When monoclinic Bi₂YTl₃S₆ (space group C2/m) is calculated with r2SCAN+rVV10, the elastic shear modulus is 26.2 GPa, the E-modulus is 67.0 GPa, the Poisson's ratio σ is 0.28, the mass per unit volume is 6.86 g/cc, the bulk modulus of elasticity is 50.3 GPa and the universal elastic anisotropy index is 1.2. When orthorhombic HgP₂ (space group Pna2₁) is calculated with r2SCAN, the elastic shear modulus is 32.7 GPa, the E-modulus is 83.5 GPa, the Poisson's ratio σ is 0.28, the mass per unit volume is 6.30 g/cc, the bulk modulus of elasticity is 62.2 GPa and the universal elastic anisotropy index is 0.28. We ran PBEsol on monoclinic Al₃AgY₂ (space group Cm) and found that its elastic shear modulus is 49 GPa and its E-modulus is 124 GPa. We ran PBEsol on tetragonal AlLa₅S₄ (space group I4/m) and found that its elastic shear modulus is 38 GPa and its E-modulus is 98 GPa.